Simulation summary

Formula & Symmetry & Case & Method & Result \\
\hline
Al$_4$CuNi$_5$ & P4/mmm, No. 123 & using the Ni$_5$CuGa$_4$ cell parameters & N12 & density of states within about 0.2 eV of the Fermi level 0.448 states/eV per atom \\
BaLaNi2P2 & P-3m1 & on the lattice of BaLaNi2As2 & PBEsol & density of states within about 0.2 eV of the Fermi level 0.484 states/eV per atom \\
ZrCu2Sn & P63/mmc & -3.6% biaxial strain in the (0001) plane, other dimensions held & SOGGA & density of states within about 0.2 eV of the Fermi level 0.212 states/eV per atom; energy relative to the unstrained cell 52.95 meV/atom; mean in-plane stress, positive in tension -15.51 GPa \\
Co$_3$ZnGe$_2$ & P6/mmm, No. 191 & - & PBEsol+SOC & density of states within about 0.2 eV of the Fermi level 0.906 states/eV per atom; largest spin moment on one atom 0.369 μB; largest orbital moment on one atom, in size 0.031 μB \\